Calculated properties

[DFT (r2SCAN)] LiBa₂Au (Amm2): total magnetic moment = 0.00 μB per formula unit
[r2SCAN+U] SrYNiO₄ (I4mm): net magnetic moment = 1.00 μB/formula unit
[r2SCAN+rVV10] RuIr₂Co₂ (R-3m) (remark: another spin order may be lower): total spin moment = 4.77 μB per formula unit
[DFT (r2SCAN)] Ti₃Ge (Pm-3m): magnetic moment = 0.00 μB/formula unit
[DFT (r2SCAN)] Zn₃ZrO₅ (Pca2₁): magnetic moment per formula unit = 0.00 μB
[r2SCAN+rVV10] HgPtTe₂Cl₂ (P3₁21): magnetic moment per formula unit = 0.00 μB
[DFT (r2SCAN)] NaInSi2O6 (C2/c): magnetic moment per formula unit = 0.00 μB
[DFT (r2SCAN)] Zr₆SiSb₂ (P-6): total spin moment = 0.00 μB per formula unit
[PBEsol+SOC] CaMnAsH (P4/nmm) (remark: other calculations of this phase find no net moment): net moment = 1.65 μB per formula unit
[DFT (PBEsol)] AlNi₆Ga (P4/mmm): net moment = 1.40 μB per formula unit
[DFT (PBEsol)] Fe₅Co₂MnPtNi (Pm) (remark: another spin order may be lower): net magnetic moment = 19.92 μB per formula unit
[DFT (r2SCAN)] Mo2PdCu (I4/mmm): magnetic moment = 0.00 μB/formula unit
[DFT (r2SCAN)] Ca2Pd3Sb4 (I4/mmm): total magnetic moment = 0.00 μB/formula unit
[DFT (r2SCAN)] Pt₃Pb₂Sb (Cmcm): net moment = 0.00 μB/formula unit
[r2SCAN+U] BiCrO₃ (Pnma): magnetic moment = 0.00 μB/formula unit
[HSEsol] Cu₈Mg₄Ge₄SbTe₁₅ (Cm): net magnetic moment per formula unit = 0.00 μB
[DFT (r2SCAN)] Co2ZnPb (Immm) (remark: another spin order may be lower): net magnetic moment = 1.57 μB/formula unit
[hybrid DFT (HSE06)] BaV₂SnO₆ (P4/mmm) (remark: another spin order may be lower): total magnetic moment = 2.00 μB per formula unit
[r2SCAN+rVV10] Li₆OI₄ (Im-3m): net magnetic moment = 0.00 μB per formula unit
[DFT (r2SCAN)] NiSiO₃ (C2/c): net magnetic moment = 0.00 μB/formula unit
[PBE+U] RbMnHg₃F₉ (P-6c2): net moment = 0.00 μB/formula unit
[DFT (r2SCAN)] ZrOSe (P2₁3): total spin moment = 0.00 μB/formula unit
[r2SCANh] LiSr₂Al(CN₂)₄ (Pban): net moment per formula unit = 0.00 μB
[DFT (r2SCAN)] LaMg₁₁Rh (C2/m): net magnetic moment = 0.00 μB per formula unit